Calculated properties

Within r2SCAN, Pt3PdSi4 (Pm) is found to have a unit-cell volume of 120.0 Å³ and a number of formula units Z of 1.